DFT results

[r²SCAN+rVV10] AgTe2S (No. 8): real part of the relative permittivity at 633 nm = 1.5, absorptive part ε2 of the complex permittivity for 633 nm light = 21
[r²SCAN] L12 Ni3Pd: real part of the relative permittivity at 633 nm = -18, absorptive part ε2 of the complex permittivity for 633 nm light = 22
[r²SCAN] Y2ScZn3 (No. 123): real part of the relative permittivity at 633 nm = 4.0, absorptive part ε2 of the complex permittivity for 633 nm light = 18
[r²SCAN+rVV10] NaTeBr4 (No. 66): real part of the relative permittivity at 633 nm = 0.58, absorptive part ε2 of the complex permittivity for 633 nm light = 1.6
[r²SCAN] Ta4Ru5Ge (No. 123): real part of the relative permittivity at 633 nm = 9.5, absorptive part ε2 of the complex permittivity for 633 nm light = 21
[r²SCAN] La2RuCu3Ga4 (P-4m2): real part of the relative permittivity at 633 nm = -7.8, absorptive part ε2 of the complex permittivity for 633 nm light = 17
[r²SCAN] Mg3Hf2Zr2 (No. 65): real part of the relative permittivity at 633 nm = -12, absorptive part ε2 of the complex permittivity for 633 nm light = 32
[r²SCAN] Sc2HfCuAu2Zn3 (No. 38): real part of the relative permittivity at 633 nm = -4.5, absorptive part ε2 of the complex permittivity for 633 nm light = 23
[r²SCAN] Ca7Tl3N2 (Cmmm): real part of the relative permittivity at 633 nm = 4.3, absorptive part ε2 of the complex permittivity for 633 nm light = 13
[r²SCAN] antiperovskite Y3AlC: real part of the relative permittivity at 633 nm = 12, absorptive part ε2 of the complex permittivity for 633 nm light = 15
[r²SCAN] CaPdAgAu (No. 119): real part of the relative permittivity at 633 nm = -6.3, absorptive part ε2 of the complex permittivity for 633 nm light = 11
[r²SCAN] Ca2AgGe2Si (No. 69): real part of the relative permittivity at 633 nm = 17, absorptive part ε2 of the complex permittivity for 633 nm light = 14
[r²SCAN] Sr3GaAlGe2 (Imm2): real part of the relative permittivity at 633 nm = 11, absorptive part ε2 of the complex permittivity for 633 nm light = 14
[r²SCAN] Sc5Pd3 (P63/mcm): real part of the relative permittivity at 633 nm = -6.2, absorptive part ε2 of the complex permittivity for 633 nm light = 16
[r²SCAN] Ta2Nb2Pd (No. 69): real part of the relative permittivity at 633 nm = -7.8, absorptive part ε2 of the complex permittivity for 633 nm light = 23
[r²SCAN] Sc3Mg4Pd4 (No. 71): real part of the relative permittivity at 633 nm = -10, absorptive part ε2 of the complex permittivity for 633 nm light = 10